[r2SCAN + SOC] Pt6Ni5Ti (space group C2/m, No. 12): BH_max limit = 30 kJ/m³, spin magnetization = 0.39 T